Calculated properties

Co₇NiSi₁₆ (Fm3̄m, no. 225) by r2SCAN → average linear thermal expansion coefficient at 100 K 2.7 ×10⁻⁶ K⁻¹, average linear thermal expansion coefficient at 200 K 6.6 ×10⁻⁶ K⁻¹, average linear thermal expansion coefficient at 300 K 8.2 ×10⁻⁶ K⁻¹, average linear thermal expansion coefficient at 400 K 8.8 ×10⁻⁶ K⁻¹, average linear thermal expansion coefficient at 500 K 9.2 ×10⁻⁶ K⁻¹, average linear thermal expansion coefficient at 700 K 9.5 ×10⁻⁶ K⁻¹
Rb₂TcBr₂Cl₄ (I4/mmm, no. 139) by r²SCAN+rVV10 → highest spin moment in any atom-centred sphere 2.07 μ_B
CuNi9O10 (P-1) by r²SCAN+U → cv at 298 K 0.539 kJ/(kg K)
chalcopyrite copper aluminum diselenide, interstitial Cu (Cuᵢ), growth conditions giving the lowest defect formation energy by r²SCAN with HSE06 band edges → formation energy ΔEf with the Fermi level at the center of the bandgap 1.65 eV
SrSn₂Te₄ (Cmcm, no. 63) by r²SCAN+rVV10 → ΔEf -0.68 eV per atom
delafossite palladium cobaltate by r2SCAN → electron-phonon resistivity at 300 K 5.2 μΩ·cm; vs expt.: resistivity 2 μΩ cm (delafossite, in the basal plane, 298 K)
BaHg₂(AsO₄)₂ (P1̄, no. 2) by AFQMC on cohesion (with the RPA's size correction) → E_coh (AFQMC) 3.89 eV per atom, relative correlation contribution to the cohesive energy 53 %
La3AgIn2Se8 (I-42d), temperature: 300, mass of: Ag, mass: 23.0 by Boltzmann equation in r²SCAN, with Ag's mass set to 23 → coherence fraction κC/(κP + κC) at 300 K from r2SCAN BTE calculations with one element's mass modified 54.99 %, relative weight of four-phonon processes in the scattering of heat-conducting phonons at 300 K after changing the mass of one atomic species (r2SCAN Boltzmann transport) 24.1 %, Λ50 at 300 K (phonon BTE, r2SCAN, mass of one element changed) 17.4 nm, κL along a at 300 K (BTE, r2SCAN, one element's mass modified) 0.43 W m⁻¹ K⁻¹, b-axis lattice thermal conductivity at 300 K (BTE, r2SCAN) with the atomic mass of one element changed 0.43 W m⁻¹ K⁻¹, lattice thermal conductivity along the c axis at 300 K (BTE, r2SCAN, one element's mass modified) 0.48 W m⁻¹ K⁻¹
Rb₆Au₂BrCl₃ (C2/m, no. 12) by r²SCAN+rVV10 → distance to the convex hull 46 meV per atom, E_coh 3.02 eV per atom, density 4.03 g/cc, E_form (SOC) -1.489 eV per atom
LiMgSb (P63mc) by PBEsol+D3 → calculated direct band gap 1.202 eV
Mn₂FeCo₂ (I4/mmm, no. 139) by r2SCAN → V/N 12.1 Å³/atom
GaN (gallium nitride) by r2SCAN → softest optical mode frequency at q = 0 (negative if unstable) 142.6 1/cm, orientationally averaged electronic relative permittivity εr,∞ 5.427, Tr(κL)/3 at 300 K 232.8 W m⁻¹ K⁻¹, phonon thermal conductivity perpendicular to the c-axis at 300 K 236.2 W m⁻¹ K⁻¹, κL along the c axis at 300 K 226.1 W m⁻¹ K⁻¹, mean κ_lat of the monoisotopic crystal at T = 300 K 320.1 W m⁻¹ K⁻¹; vs expt.: electronic permittivity 5.35 (wurtzite, high-frequency), thermal conductivity 2 W/(cm K) (300 K), thermal conductivity 2 W/(cm K), or 200 W/(m K) (single crystal, 1e+18 carriers per cm³, in the basal plane, 298 K, n-type, laser flash), thermal conductivity 200 W/(m K) (along c)
C₁₀H₁₁N₃O₂S (Cc, no. 9) by r2SCAN → r2SCAN band gap without spin-orbit coupling 3.40 eV
MgScO(BO₃) (Pmc2₁, no. 26) by r2SCAN → energy spacing of the two uppermost valence bands 0.00 eV
C10H6N4O5Zn (P-1) by HSE06 → calculated direct gap Eg^dir 2.63 eV, calculated band gap including spin-orbit coupling 2.63 eV
TaW₂Ru₂ (I4/mmm, no. 139) by BEEF-vdW → ΔEf 0.10 eV per atom
NaBi₂MnO₆ (R3, no. 146) by HSE06 → maximum magnitude of the atomic-sphere moment μ(Mn) 2.61 μ_B, maximum magnitude of the atomic-sphere moment μ(O) 0.20 μ_B, maximum magnitude of the atomic-sphere moment μ(Bi) 0.10 μ_B
Ti₄BN₂ (Cmcm, no. 63), substitutional S impurity at the B site (SB), 1 of 6 replaced by r2SCAN → mean density of states in a window of roughly ±0.4 eV centred on EF 0.407 states/eV per atom
KAsO₂ (potassium arsenite) (Pbcm, no. 57) by r2SCAN → average Bader charge of K 0.86 e, average Bader charge of As 1.67 e, average Bader charge of O -1.27 e
wurtzite-derived Mg₂PN₃, p-type conduction by HSE06 + spin-orbit coupling → Seebeck coefficient α for a doping density of 1e+18/cm³ at 900 K 751 μV/K, Seebeck coefficient α for a doping density of 1e+19/cm³ at 900 K 553 μV/K, Seebeck coefficient α for a doping density of 1e+20/cm³ at 900 K 356 μV/K, Seebeck coefficient α for a doping density of 1e+21/cm³ at 900 K 176 μV/K
La₂NiPdO₆ (P2₁/c, no. 14) by r²SCAN+U → average Bader charge of La 2.17 e, average Bader charge of Ni 1.35 e, average Bader charge of Pd 1.42 e, average Bader charge of O -1.18 e
Ba₂Cu₃ (R3̄m, no. 166) by r2SCAN → calculated energy gap 0.00 eV
Rh2VSn (I4/mmm) by r²SCAN+rVV10 (remark: in its own antiferromagnetic order) → magnetic moment per atom 0.00 μB/atom
SrHfO3 (Pnma) by r2SCAN → magnetic moment per atom 0.00 μB/atom